1. Pb₃S₂Cl₂ (C2/m): r2SCAN+rVV10 hole density of states mass 0.69 m_e, effective density of valence states at 300 K 1.4e+19 per cm³, distance to the next valence band 0.42 eV
2. MgRh4Ga3 (R-3m): r2SCAN unscreened plasma energy of free electrons 4.71 eV, least unscreened plasma energy over polarisations 4.58 eV, lowest plasmon 19.54 eV, sunlight absorbed by an opaque piece 47 %, daylight through a 10 nm film 26 %, width of hyperbolic range 0.00 eV
3. Bi₄Pd₄Ba₃ (Pmmm): r2SCAN+rVV10 plasma frequency 3.20 eV, rms Fermi velocity 6.13 ×10⁵ m/s, resistivity times mean free path 30.9 ×10⁻¹⁶ Ω m², lowest plasma frequency 2.91 eV, highest plasma frequency 3.47 eV, resistivity times mean free path along best axis 29.7 ×10⁻¹⁶ Ω m²
4. TaW2Se2S4 (P3m1): r2SCAN+rVV10 magnetic moment 0.09 μB per atom
5. Zn₃Pt₂Ir (Cmmm): r2SCAN states at Fermi level with spin-orbit coupling 0.16 per eV per atom, cohesive energy with spin-orbit coupling 3.98 eV/atom
6. MgSSe (Se fraction 0.0625)/ZnSe interface grown on ZnSe(001): HSE06+SOC electron barrier from the first layer into the second -0.534 eV, hole barrier from the first layer into the second -1.490 eV, calculated first layer's gap 4.347 eV, calculated second layer's gap 2.323 eV
7. NaBr(110) deposited on Ba₃Nb₂O₈(01-12): r2SCAN+rVV10 with HSE06 band edges valence offset (film less substrate) 0.594 eV, conduction offset (film less substrate) -0.259 eV
8. Al₂ZnY₃ (P4/mmm): r2SCAN field gradient Vzz (Zn) 1.77 ×10²¹ V/m², field gradient's asymmetry (Zn) 0.00, quadrupole coupling size (Zn) 5.22 MHz, highest NQR line (Zn) 1.57 MHz, field gradient Vzz (Al) -0.89 ×10²¹ V/m², field gradient's asymmetry (Al) 0.00
9. TiGaInF₆ (C2): r2SCAN+SOC valence spin splitting 0.00 meV, conduction spin splitting 5 meV
10. Fe4CoPd6Pt7 (Amm2): r2SCAN density 14.65 g/cm³, energy above competing phases 5 meV/atom, states at Fermi level 0.56 per eV per atom
11. ZrAg₂Rb₂Se₂S₂ (C2): r2SCAN+rVV10 electrons per atom (filled shells, Rb 4p) 6.0, band centre from the valence band top (filled shells, Rb 4p) -10.85 eV, electrons per atom (filled shells, Ag 4d) 9.8, band centre from the valence band top (filled shells, Ag 4d) -3.50 eV, electrons per atom (filled shells, Zr 4d) 2.9, electrons per atom (filled shells, Se 4p) 4.8
12. Sn₂Zn₃PtNi (P6₃/mmc): r2SCAN mean Bader basin volume (Ni) 13.9 Å³, mean Bader basin volume (Pt) 23.4 Å³, mean Bader basin volume (Zn) 13.8 Å³, mean Bader basin volume (Sn) 20.2 Å³